Computed values

orthorhombic CaZrO3 in Pnma, N on O's site, site 8d at 0.2 0.56 0.7 by r2SCAN with HSE06 band edges -> zero-phonon energy for electron capture at a centre of charge 0 3.44 eV, relaxation energy for electron capture in charge state 0 1.23 eV, mean phonon energy of the q → q − 1 electron-capture transition with q = 0 55 meV, lower-bound Huang-Rhys factor for capture of an electron by the defect with charge 0 22.2, PL band maximum ħω_max for radiative capture of a CBM electron in charge state 0 2.21 eV